First-principles data

Task: estimate the DFT-LDA result for Mg4Ir10CoNiB4 (P4/m) (remark: another spin order may be lower).
Answer: total spin moment 2.26 μB per formula unit

Q: What does vdW-DF3-opt2 give for Pb5Sn5Se9S (P4/m)?
A: The total spin moment per formula unit is 0.00 μB.

Task: estimate the PBE+U result for ZnTiFeO4 (P4122).
Answer: magnetic moment 0.00 μB/formula unit

Q: What does r²SCAN+rVV10 give for LiAlHO (P-3m1)?
A: The magnetic moment per formula unit is 0.00 μB.

Task: estimate the DFT (r2SCAN) result for CoPd2Pt (P4/mmm).
Answer: net magnetic moment 3.0 μB per formula unit

Task: estimate the r²SCAN+rVV10 result for RbCuAuCl6 (P1).
Answer: magnetic moment 1.00 μB per formula unit

Task: estimate the DFT (PBEsol) result for SrMnRuAs2 (F222) (remark: not the ground state).
Answer: magnetic moment 0.00 μB per formula unit

Task: estimate the DFT (r2SCAN) result for K4AmNb5O15 (C2/m).
Answer: net magnetisation per formula unit 6.63 μ_B